Cu3AgCo [R3m], under biaxial strain of -3% in the (0001) plane; PBEsol+DMFT; γ_el: 32.990 mJ/(mol K²)
AlV2N [P6_3/mmc], cell parameters taken from Ti2AlN; PBEsol+DMFT; γ_el: 10.616 mJ/(mol K²)
Rh8Mo [I4/mmm], under biaxial strain of -3% in the (001) plane; PBEsol+DMFT; γ_el: 29.115 mJ/(mol K²)
CoHfP [P-62m], cell parameters taken from NbCoP; PBEsol+DMFT; γ_el: 4.767 mJ/(mol K²)